DFT results

1. MnLa<sub>2</sub>BaS<sub>5</sub> (No. 140): r2SCAN with spin–orbit coupling magnetic anisotropy constant 0.068 MJ/m³, magnetic anisotropy energy 0.095 meV per magnetic atom
2. Al3AuPdNiHf3 (P-6): r²SCAN bulk modulus 155 GPa
3. UPb<sub>2</sub>TeO<sub>8</sub> (100) (No. 14), half a layer of Pb termination above 2 O, from the bulk band edges: r²SCAN surface electron affinity 3.33 eV
4. Sc2NiAs (Amm2): LDA (remark: without LO-TO splitting) top optical phonon 275 cm⁻¹
5. Mg4SnGeO8 (P3m1): r2SCAN+D3(BJ)-ATM lowest optical phonon at the zone centre (negative if imaginary) 88.47 cm⁻¹, mean electronic relative permittivity 3.172, long-wavelength refractive index (mean over directions) 1.781, birefringence (extraordinary less ordinary index) 0.080
6. In<sub>2</sub>Ni<sub>9</sub>Mg (No. 166): r²SCAN magnetisation 0.28 T, spin polarisation at Fermi level -55 %
7. PtYGe<sub>2</sub> (No. 63): r²SCAN states at the Fermi level 0.29 per eV per atom
8. GaO (Immm), (010) surface, 4.0 Å film: HSE06 mean distance to the nearest neighbour 1.902 Å, distance between the film's outermost nuclei 2.054 Å, shortest distance between two atoms 1.902 Å
9. Si<sub>2</sub>Se<sub>3</sub>O (No. 5): PET-MAD-S 1.6 (machine-learned potential) bulk modulus 29 GPa
10. Al2Co5Ni (I4/mmm): r²SCAN net moment 0.93 μB per atom
11. UAgKS3 (Cmcm): r2SCAN+rVV10 effective density of valence states at 300 K 2.1e+20 per cm³, distance to the next valence band of its spin 0.01 eV, distance to the valence top of the other spin 1.09 eV
12. Nb<sub>2</sub>BaLiO<sub>6</sub> (No. 123): PBEsol volume 12.8 Å³ per atom